Computed values

1. K3VSe4 [I-43m]: PBE cell volume 519.2 Å³, number of atoms in the cell 16, volume per atom 32.45 Å³
2. AlP2 [Pa-3]: r2SCAN cell volume 210.7 Å³, number of atoms in the cell 12, volume per atom 17.56 Å³
3. AuGeAs [P3m1]: r2SCAN+rVV10 cell volume 56.76 Å³, number of formula units Z 1
4. BaCd4Al12TeSe8S12 [Fmm2]: r2SCAN+rVV10 cell volume 3729 Å³, number of formula units Z 4
5. TaNi3Cu3Ga [Pmmm]: AM05 cell volume 96.12 Å³, number of atoms in the cell 8
6. Zr6PTe2 [P-62m]: r2SCAN cell volume 190.7 Å³, number of formula units Z 1, volume per atom 21.19 Å³
7. CrCu3Te2Se2 [Cmm2]: MS-B86bl cell volume 384.6 Å³, number of formula units Z 2
8. Mg5Se4Te [I4/m]: HSE06 cell volume 429.2 Å³, number of atoms in the cell 20, volume per atom 21.46 Å³
9. CsCdGaS3 [P2221]: r2SCAN cell volume 357.8 Å³, number of atoms in the cell 12
10. Mg2Pd6B [P4/mmm]: r2SCAN cell volume 131.9 Å³, number of formula units Z 1
11. Lu5Sn3 [P63/mcm]: PBEsol cell volume 407.5 Å³, number of atoms in the cell 16
12. BaCaNb2O6 [P4mm]: SevenNet-l3i5 (machine-learned potential) cell volume (10 atoms) 139.4 Å³
13. K2PtF6 [P-3m1]: r2SCAN+rVV10 cell volume (Z = 1) 127.4 Å³
14. Ca2LaPt2PdGa3 [Amm2]: optPBE-vdW (remark: doubtful: it relaxed to a cell whose proportions differ from the given one's by over 8%) cell volume (Z = 2) 382.1 Å³, volume per atom 21.23 Å³
15. Cs3Ce2ScS6 [C2/m]: r2SCAN+rVV10 cell volume (Z = 2) 707.0 Å³
16. MnGeP3 [Pnma]: PBE cell volume (20 atoms) 328.8 Å³
17. Fe4N [Cmce]: PBEsol cell volume 600.0 Å³, number of atoms in the cell 60, volume per atom 10.00 Å³
18. MnVO4 [P21/c]: r2SCAN+rVV10 cell volume (12 atoms) 113.6 Å³, volume per atom 9.470 Å³
19. CaMg(CO3)2 [R-3c]: r2SCAN cell volume (hexagonal axes) 642.6 Å³, number of atoms in the cell 60
20. Ta3O7F [Cmmm]: r2SCAN cell volume 265.1 Å³, number of formula units Z 2
21. Hf6BSnSi [P-6]: revPBE cell volume 174.4 Å³, number of atoms in the cell 9
22. C15 LaRu2 [Fd-3m]: PBE cell volume (Z = 8) 458.1 Å³
23. Cd4Se3Te [Cm]: MACE-MPA-0 (machine-learned potential) cell volume 509.7 Å³, number of formula units Z 2, volume per atom 31.85 Å³
24. YScN2 [C2/m]: PBEsol cell volume 306.2 Å³, number of atoms in the cell 24, volume per atom 12.76 Å³
25. Bi6GeTe3Se2 [C2/m]: HSE06 cell volume (24 atoms) 718.2 Å³, volume per atom 29.92 Å³
26. Ni4Bi3Sb [P-6m2]: MACE-MPA-0 (machine-learned potential) cell volume 155.4 Å³, number of formula units Z 1
27. Pd2Pt6Si [Immm]: PET-MAD-S 1.6 (machine-learned potential) cell volume (18 atoms) 268.2 Å³
28. Co4AgTi5 [P4/mmm]: PBEsol cell volume (10 atoms) 135.0 Å³, volume per atom 13.50 Å³
29. Ca3GeN3 [R-3]: LDA cell volume (hexagonal axes) 648.8 Å³, number of formula units Z 6, volume per atom 15.45 Å³
30. Zn2Ru(CN)6 [P-31m]: r2SCAN cell volume (Z = 1) 202.2 Å³, volume per atom 13.48 Å³
31. RbSrRu2O8 [C2/m]: r2SCAN cell volume 449.0 Å³, number of formula units Z 2
32. FePd2Ni5 [C2/m]: SevenNet-0 (machine-learned potential) cell volume 198.1 Å³, number of atoms in the cell 16